Computed values

- rhombohedral S3Sr4 [R-3m, No. 166]: r²SCAN+rVV10 solar absorptance αs (opaque) 79 %, visible transmittance T_vis at a film thickness of 10 nm 80 %, bandwidth of hyperbolic dispersion 0.00 eV, mean imaginary part of the interband dielectric function from 800 to 2500 nm 5.4
- monoclinic Sc3SiTe2 [C2/m, No. 12]: r²SCAN theoretical band gap in the presence of spin-orbit coupling 0.00 eV
- triclinic MnO5PV [P-1, No. 2]: r²SCAN+U C44 48.6 GPa, C55 53.2 GPa, C66 53.7 GPa, C14 9.2 GPa, C15 -3.7 GPa, C16 27.6 GPa
- rhombohedral SiTeY2 [R-3m, No. 166]: Boltzmann equation in r²SCAN ratio of coherence conductivity κc to total lattice thermal conductivity κL at 300 K (BTE with the r2SCAN functional) 0.46 %, mean fractional phonon linewidth at T = 300 K from r²SCAN Boltzmann transport calculations 0.51 %
- CrI2F2 [Cmmm]: r²SCAN+U+rVV10 Cr-projected spin moment magnitude from a calculation with spin-orbit coupling 2.56 Bohr magnetons
- trigonal BaO6SbTa [P-31c, No. 163], conduction electrons: r²SCAN with spin–orbit coupling thermoelectric power (TEP) at 300 K with doping of 1e+18 per cubic centimetre -563 μV K⁻¹, thermoelectric power (TEP) at 300 K with doping of 1e+19 per cubic centimetre -365 μV K⁻¹, thermoelectric power (TEP) at 300 K with doping of 1e+20 per cubic centimetre -172 μV K⁻¹, thermoelectric power (TEP) at 300 K with doping of 1e+21 per cubic centimetre -28 μV K⁻¹
- rhombohedral Fe3Nb2Ru [R-3m, No. 166]: r²SCAN (ρλ)_max (worst transport axis) 25.7 ×10⁻¹⁶ Ω m²
- monoclinic Ag2In2Zn [C2/c, No. 15]: r²SCAN density of electronic states at εF 0.30 per eV per atom
- hexagonal Se6SrTa3 [P6_3/mcm, No. 193]: r²SCAN+rVV10 G 37.2 GPa, Young modulus 92.9 GPa, Poisson ratio (ν) 0.25, mass per unit volume 7.49 g/cm^3, bulk modulus under hydrostatic loading 59.2 GPa, A^U 0.73
- orthorhombic SnSr [Cmcm, No. 63]: r²SCAN E_form -0.8 eV/atom
- K2BaPb3O8 [R3m]: r²SCAN ab-plane hole mass 6.8 m_0, mh* along c 15 m_0
- orthorhombic B2GdRu [Pnma, No. 62]: r²SCAN plasma energy 2.59 eV, root mean square (RMS) electron velocity on the Fermi surface 2.40 ×10⁵ m/s, ρ0λ product 19.1 ×10⁻¹⁶ Ω m², ωp,min 1.98 eV, ωp,max 3.10 eV, ρ × λ (best axis) 13.3 ×10⁻¹⁶ Ω m²